First-principles data

Crystal, Symmetry, Functional, Result
BaO8P2Zn2, P2_1/c, r²SCAN, single-crystal elastic constant C46 -7.0 GPa
GaLa2Te, Cmcm, r²SCAN+rVV10, single-crystal elastic constant C44 19.8 GPa; single-crystal elastic constant C55 66.4 GPa; single-crystal elastic constant C66 21.0 GPa
SrRuZn2Ga, P4/mmm, r²SCAN, single-crystal elastic constant C11 194 GPa; single-crystal elastic constant C12 16.7 GPa; single-crystal elastic constant C13 11.4 GPa; single-crystal elastic constant C33 233 GPa; single-crystal elastic constant C44 6.6 GPa; single-crystal elastic constant C66 8.1 GPa
O6Pt2Sn, C2/m, r²SCAN+rVV10, single-crystal elastic constant C46 52.2 GPa
CaCrCuS3, P2_1/m, r²SCAN, single-crystal elastic constant C46 -0.3 GPa
KLaSe4Si, P2_1, r²SCAN+rVV10, single-crystal elastic constant C11 53.4 GPa; single-crystal elastic constant C12 13.9 GPa; single-crystal elastic constant C13 13.9 GPa; single-crystal elastic constant C22 49.8 GPa; single-crystal elastic constant C23 10.1 GPa; single-crystal elastic constant C33 36.6 GPa
Ca2RhZn2, Immm, r²SCAN, single-crystal elastic constant C44 14.4 GPa; single-crystal elastic constant C55 6.0 GPa; single-crystal elastic constant C66 50.0 GPa
Y3Zn3Ge, Imm2, r²SCAN, single-crystal elastic constant C11 96.2 GPa; single-crystal elastic constant C12 56.3 GPa; single-crystal elastic constant C13 41.0 GPa; single-crystal elastic constant C22 131 GPa; single-crystal elastic constant C23 43.6 GPa; single-crystal elastic constant C33 142 GPa
AlHfSc2, P4/mmm, r²SCAN, single-crystal elastic constant C11 149 GPa; single-crystal elastic constant C12 26.6 GPa; single-crystal elastic constant C13 72.7 GPa; single-crystal elastic constant C33 97.7 GPa; single-crystal elastic constant C44 91.4 GPa; single-crystal elastic constant C66 54.0 GPa
Ag2CdSe2SiTe2, C2, r²SCAN+rVV10, single-crystal elastic constant C11 55.3 GPa; single-crystal elastic constant C12 37.3 GPa; single-crystal elastic constant C13 34.7 GPa; single-crystal elastic constant C22 58.4 GPa; single-crystal elastic constant C23 43.5 GPa; single-crystal elastic constant C33 68.4 GPa
C18H26CuN4O8S2, P-1, r²SCAN+rVV10, single-crystal elastic constant C45 1.9 GPa; single-crystal elastic constant C46 1.1 GPa; single-crystal elastic constant C56 -0.7 GPa
BaF12V2, C2, r²SCAN+rVV10 and r²SCAN, single-crystal elastic constant C44 0.5 GPa; single-crystal elastic constant C55 9.0 GPa; single-crystal elastic constant C66 7.7 GPa; single-crystal elastic constant C15 -1.5 GPa; single-crystal elastic constant C25 -0.3 GPa; single-crystal elastic constant C35 -1.8 GPa
La3NiSi3, Imm2, r²SCAN, single-crystal elastic constant C44 32.4 GPa; single-crystal elastic constant C55 21.9 GPa; single-crystal elastic constant C66 51.6 GPa
Ca2YNbO6, P21/c, r²SCAN, single-crystal elastic constant C46 6.8 GPa
Al4CuIrSr2, Amm2, r²SCAN, single-crystal elastic constant C44 28.2 GPa; single-crystal elastic constant C55 30.6 GPa; single-crystal elastic constant C66 66.5 GPa
CoKO2, I-42d, r²SCAN+U and HSE06, single-crystal elastic constant C11 139 GPa; single-crystal elastic constant C12 41.6 GPa; single-crystal elastic constant C13 45.2 GPa; single-crystal elastic constant C33 62.7 GPa; single-crystal elastic constant C44 33.4 GPa; single-crystal elastic constant C66 16.6 GPa
Ru2ScTa, P4/mmm, r²SCAN, single-crystal elastic constant C11 360 GPa; single-crystal elastic constant C12 173 GPa; single-crystal elastic constant C13 121 GPa; single-crystal elastic constant C33 415 GPa; single-crystal elastic constant C44 92.9 GPa; single-crystal elastic constant C66 148 GPa
Ca2GaRh5Si2, P4/mbm, r²SCAN, single-crystal elastic constant C11 217 GPa; single-crystal elastic constant C12 117 GPa; single-crystal elastic constant C13 113 GPa; single-crystal elastic constant C33 201 GPa; single-crystal elastic constant C44 64.4 GPa; single-crystal elastic constant C66 77.1 GPa
CrHPO3·2H2O, P2_12_12_1, r²SCAN+U, single-crystal elastic constant C44 17.1 GPa; single-crystal elastic constant C55 23.3 GPa; single-crystal elastic constant C66 26.7 GPa
In2P2S6, Pc, r²SCAN+rVV10, single-crystal elastic constant C11 46.4 GPa; single-crystal elastic constant C12 9.0 GPa; single-crystal elastic constant C13 17.0 GPa; single-crystal elastic constant C22 24.3 GPa; single-crystal elastic constant C23 8.0 GPa; single-crystal elastic constant C33 39.3 GPa
CoO12P3TiZn, R3c, r²SCAN+U, single-crystal elastic constant C11 255 GPa; single-crystal elastic constant C12 119 GPa; single-crystal elastic constant C13 93.0 GPa; single-crystal elastic constant C33 213 GPa; single-crystal elastic constant C44 35.0 GPa; single-crystal elastic constant C14 -3.8 GPa
HfVAs, Pnma, r²SCAN, single-crystal elastic constant C44 114 GPa; single-crystal elastic constant C55 85.3 GPa; single-crystal elastic constant C66 144 GPa
ordered Sr0.8Ca0.2O, I4/m, r²SCAN, single-crystal elastic constant C11 186 GPa; single-crystal elastic constant C12 55.0 GPa; single-crystal elastic constant C13 50.4 GPa; single-crystal elastic constant C33 189 GPa; single-crystal elastic constant C44 58.2 GPa; single-crystal elastic constant C66 62.9 GPa
Al7Ca3Mg2, R-3m, r²SCAN, single-crystal elastic constant C11 109 GPa; single-crystal elastic constant C12 23.8 GPa; single-crystal elastic constant C13 31.8 GPa; single-crystal elastic constant C33 115 GPa; single-crystal elastic constant C44 38.7 GPa; single-crystal elastic constant C14 -0.8 GPa